DFT results

Formula	Symmetry	Case	Method	Remark	Result
C8H5NO	P21/c, no. 14	-	r2SCAN+rVV10	-	energy above hull (E_hull) 297 meV per atom; cohesive energy 5.42 eV/atom; ρ_calc 1.48 g/cm3
Ag2BiNi2(AsO4)3	I41/acd, no. 142	temperature: 300	r2SCAN+U	without scattering by spins	phonon thermal conductivity κph in the direction where it is highest, from the Boltzmann equation with r2SCAN+U at 300 K 1.72 W m-1 K-1; r2SCAN+U BTE mean phonon thermal conductivity at 300 K neglecting phonon-isotope scattering 1.66 W m-1 K-1; r2SCAN+U phonon thermal conductivity in the a direction at 300 K from Boltzmann transport theory 1.72 W m-1 K-1; lattice thermal conductivity along the b axis at 300 K (BTE, r2SCAN+U) 1.72 W m-1 K-1; lattice thermal conductivity along the c axis at 300 K (BTE, r2SCAN+U) 1.54 W m-1 K-1
BaAg2	P6/mmm	-	r2SCAN	metallic, and in good metals electrons carry most of the heat	electronic thermal conductivity κe at 300 K estimated using the Wiedemann-Franz law 52 W m-1 K-1; bulk modulus divided by modulus of rigidity 2.26; longitudinal speed of sound 2.98 km s⁻¹; transverse elastic wave velocity vt 1.57 km s⁻¹; mean sound speed 1.76 km s⁻¹; Debye temperature TD 169 K; minimum lattice thermal conductivity 0.36 W m-1 K-1
P63/mmc MoS2(0001) on P-4m2 Ga2AsP(112) [zincblende (110)]	-	-	r2SCAN+rVV10 with HSE06 band edges	-	barrier height for holes going from MoS2 to Ga2AsP -0.222 eV; barrier height for electrons going from Ga2AsP to MoS2 -0.536 eV
NaPbErCl6	P-31c, no. 163	-	r2SCAN+rVV10	-	electron effective mass in the ab plane 1.7 m₀; me*[001] 0.92 m₀
CaNiPtO4	Imma, no. 74	-	r2SCAN+U	-	T_MFA 18 K; TCW 6.4 K; magnon bandwidth W 11 meV; maximum magnon velocity v_max 1.0 km s⁻¹; minimum spin-wave velocity 0.14 km s⁻¹
HfZrGeC	P-6m2, no. 187	-	r2SCAN	-	K0 159 GPa
As2Se3	Pnma, no. 62	germanium on the arsenic site (GeAs), Wyckoff 4c, x = 0.05, y = 0.25, z = 0.17, in the chemical potential limit that most favors the defect	r2SCAN+rVV10 with HSE06 band edges	The perfect crystal gains by a distortion that a defect or a carrier set off in another calculation, so it is probably unstable at 0 K, and these numbers are for the undistorted form	energy of formation for net charge +1 with the electron chemical potential at the VBM 0.26 eV; energy of formation for net charge 0 with the electron chemical potential at the VBM 1.09 eV; energy of formation for net charge -1 with the electron chemical potential at the VBM 1.11 eV